DFT results

Crystal, Symmetry, Case, measured, Method, Workfunction [eV]
AlB2-type VB2, P6/mmm, "(0001) surface, ending in 2 B over V", "VB2 (P6/mmm): work function 3.95 eV (thermionic constant term, thermionic emission)", r2SCAN, 6.52
B19 WIr, Pmma, "(110) surface, 8.2 Å film", -, HSE06, 4.50
ordered Hf0.5Zr0.5Zn3, "P-6m2, no. 187", "(0001) facet, top layer HfZn3, then ZrZn3", -, r2SCAN, 3.95
ordered Li2Mg0.5Hg0.5, "P21/m, no. 11", (1 1 1) facet, -, r2SCAN, 3.02